According to r2SCAN, monoclinic EuBaF5 (C2/c, #15) has a cell volume per atom of 15.5 Å^3/atom.
According to r²SCAN+rVV10, tetragonal BiAg3Te4 (I-42m, #121) has a cell volume per atom of 33.3 Å^3/atom.
At the r2SCAN level, monoclinic B6P5As (Cm, #8) shows a cell volume per atom of 12.0 Å^3/atom.
According to r²SCAN+rVV10, trigonal NiTa2Se6 (P-3m1, #164) has a cell volume per atom of 21.1 Å^3/atom.